First-principles data

trigonal TiSnPtS6 (space group P3m1) by optB88-vdW → cell volume (Z = 1) 186.7 Å³
Mn2FeSn3 (space group Cmmm) by DFT-PBE → cell volume (Z = 2) 221.3 Å³
K4HfTiO6 (space group Cm) by DFT-r2SCAN → cell volume 402.5 Å³, number of formula units Z 2
tetragonal K2RuBr6 (space group I4/mmm) by DFT-r2SCAN → cell volume (Z = 2) 558.4 Å³
triclinic Cu2HgSnSe2Te2 (space group P1) by DFT-PBEsol → cell volume 214.5 Å³, number of formula units Z 1
trigonal KGdCu2P2 (space group P-3m1) by DFT-r2SCAN → cell volume (Z = 1) 121.5 Å³
HfSn2SSe5 (space group P3m1) by PET-OMat-S+D3(BJ) (machine-learned potential) → cell volume (9 atoms) 224.2 Å³
orthorhombic Mn11IrPd6 (space group Pmm2) by DFT-r2SCAN → cell volume 265.0 Å³, number of formula units Z 1, volume per atom 14.72 Å³